At the rev-vdW-DF2 level, CsRb2KH4 in Cmmm shows a lowest zone-centre optic mode frequency (negative when imaginary) of 26.78 1/cm.
According to PBEsol, kesterite-type CZTS (+2.4% biaxial strain parallel to (001)) has a lowest zone-centre optic mode frequency (negative when imaginary) of 75.68 1/cm.
At the PBEsol level, ZrRhPdCu in Pmmm shows a lowest zone-centre optic mode frequency (negative when imaginary) of 145.1 1/cm, an e-ph coupling constant of 0.102 and an electron mean free path at 300 K of 32.65 nm.
According to r2SCAN, Ba2Zn2SiPb in P-6m2 (+0.75% shear strain between [1-100] and [11-20]) has a lowest zone-centre optic mode frequency (negative when imaginary) of 45.68 1/cm.